formula	theory	remark	result
amorphous Si82Y18 oxide	r²SCAN+rVV10	a learned potential made the glass; this method failed its lab check; its conductivities tend to be low	Allen–Feldman thermal conductivity κAF at T = 100 K 0.414 W/mK; Allen–Feldman thermal conductivity κAF at T = 150 K 0.564 W/mK; Allen–Feldman thermal conductivity κAF at T = 200 K 0.669 W/mK; Allen–Feldman thermal conductivity κAF at T = 250 K 0.745 W/mK; Allen–Feldman thermal conductivity κAF at T = 400 K 0.882 W/mK; Allen–Feldman thermal conductivity κAF at T = 500 K 0.933 W/mK
amorphous Si61Y39 oxynitride with 17% N	r²SCAN+rVV10	a learned potential made the glass; this method failed its lab check; its conductivities tend to be low	Allen–Feldman thermal conductivity κAF at T = 600 K 0.918 W/mK
a-Hf-Si-Al-O-N (cation ratio Hf:Si:Al = 54:39:7, N/(N+O) = 0.5)	r²SCAN+rVV10	a learned potential made the glass; this method failed its lab check; its conductivities tend to be low	Allen–Feldman thermal conductivity κAF at T = 100 K 0.322 W/mK; Allen–Feldman thermal conductivity κAF at T = 150 K 0.452 W/mK; Allen–Feldman thermal conductivity κAF at T = 200 K 0.557 W/mK; Allen–Feldman thermal conductivity κAF at T = 250 K 0.639 W/mK; Allen–Feldman thermal conductivity κAF at T = 400 K 0.786 W/mK; Allen–Feldman thermal conductivity κAF at T = 500 K 0.837 W/mK
a-HfYTiOx (Hf:Y:Ti = 74:15:11)	r²SCAN+rVV10	a learned potential made the glass; this method failed its lab check; its conductivities tend to be low	Allen–Feldman thermal conductivity κAF at T = 100 K 0.413 W/mK; Allen–Feldman thermal conductivity κAF at T = 150 K 0.578 W/mK; Allen–Feldman thermal conductivity κAF at T = 200 K 0.703 W/mK; Allen–Feldman thermal conductivity κAF at T = 250 K 0.795 W/mK; Allen–Feldman thermal conductivity κAF at T = 400 K 0.942 W/mK; Allen–Feldman thermal conductivity κAF at T = 500 K 0.987 W/mK
a-SnZnWGaOx (Sn:Zn:W:Ga = 51:22:20:7)	r²SCAN+rVV10	a learned potential made the glass; this method failed its lab check; its conductivities tend to be low	Allen–Feldman thermal conductivity κAF at T = 600 K 0.795 W/mK
a-In–Ge–Se–S (16 at.% In, 18 at.% Ge, 37 at.% Se and 29 at.% S)	r²SCAN+rVV10	a learned potential made the glass; this method failed its lab check; its conductivities tend to be low	Allen–Feldman thermal conductivity κAF at T = 600 K 0.175 W/mK
a-Si-Mg-O-N (cation ratio Si:Mg = 80:20, N/(N+O) = 0.16)	r²SCAN+rVV10	a learned potential made the glass; this method failed its lab check; its conductivities tend to be low	Allen–Feldman thermal conductivity κAF at T = 600 K 1.24 W/mK
amorphous B55N23H22 at 2.413 g/cm³	r²SCAN+rVV10	a learned potential made the glass; this method failed its lab check; its conductivities tend to be low	Allen–Feldman thermal conductivity κAF at T = 100 K 0.443 W/mK; Allen–Feldman thermal conductivity κAF at T = 150 K 0.786 W/mK; Allen–Feldman thermal conductivity κAF at T = 200 K 1.11 W/mK; Allen–Feldman thermal conductivity κAF at T = 250 K 1.38 W/mK; Allen–Feldman thermal conductivity κAF at T = 400 K 1.94 W/mK; Allen–Feldman thermal conductivity κAF at T = 500 K 2.15 W/mK
amorphous La54Al46 oxide	r²SCAN+rVV10	a learned potential made the glass; this method failed its lab check; its conductivities tend to be low	Allen–Feldman thermal conductivity κAF at T = 100 K 0.389 W/mK; Allen–Feldman thermal conductivity κAF at T = 150 K 0.534 W/mK; Allen–Feldman thermal conductivity κAF at T = 200 K 0.636 W/mK; Allen–Feldman thermal conductivity κAF at T = 250 K 0.706 W/mK; Allen–Feldman thermal conductivity κAF at T = 400 K 0.815 W/mK; Allen–Feldman thermal conductivity κAF at T = 500 K 0.848 W/mK
amorphous Ti81Hf11Bi8 oxide	r²SCAN+rVV10	a learned potential made the glass; this method failed its lab check; its conductivities tend to be low	Allen–Feldman thermal conductivity κAF at T = 600 K 1.24 W/mK
amorphous Al47Si35Ba18 oxide	r²SCAN+rVV10	a learned potential made the glass; this method failed its lab check; its conductivities tend to be low	Allen–Feldman thermal conductivity κAF at T = 100 K 0.381 W/mK; Allen–Feldman thermal conductivity κAF at T = 150 K 0.532 W/mK; Allen–Feldman thermal conductivity κAF at T = 200 K 0.639 W/mK; Allen–Feldman thermal conductivity κAF at T = 250 K 0.715 W/mK; Allen–Feldman thermal conductivity κAF at T = 400 K 0.847 W/mK; Allen–Feldman thermal conductivity κAF at T = 500 K 0.892 W/mK
a-B–C–N (61 at.% B, 31 at.% C and 8 at.% N, density 1.539 g/cm³)	r²SCAN+rVV10	a learned potential made the glass; this method failed its lab check; its conductivities tend to be low	Allen–Feldman thermal conductivity κAF at T = 100 K 0.362 W/mK; Allen–Feldman thermal conductivity κAF at T = 150 K 0.600 W/mK; Allen–Feldman thermal conductivity κAF at T = 200 K 0.814 W/mK; Allen–Feldman thermal conductivity κAF at T = 250 K 0.993 W/mK; Allen–Feldman thermal conductivity κAF at T = 400 K 1.33 W/mK; Allen–Feldman thermal conductivity κAF at T = 500 K 1.46 W/mK
a-SiC (atomic ratio Si:C = 31:69, density 2.896 g/cm³)	r²SCAN+rVV10	a learned potential made the glass; this method failed its lab check; its conductivities tend to be low	Allen–Feldman thermal conductivity κAF at T = 600 K 1.55 W/mK